Crystal, System, Theory, Remark, Result
a-SiN (atomic ratio Si:N = 42.9:57.1), "W(Si) defect, mean across sites", HSE, this method missed its lab check in oxides; a learned potential made the glass, vertical (Franck–Condon) 0 → -1 transition level above the VBM 3.89 eV; vertical (Franck–Condon) 0 → -1 transition level below the CBM 0.33 eV; vertical (Franck–Condon) -1 → 0 transition level above the VBM 1.51 eV; vertical (Franck–Condon) -1 → 0 transition level below the CBM 2.71 eV
InN(11-20)/Ba2CaWO6(001), -, r2SCAN+rVV10, -, interfacial work of separation 1.87 J/m2; minimum distance across the interface d_min 2.02 Å; interfacial dipole shift 1.09 eV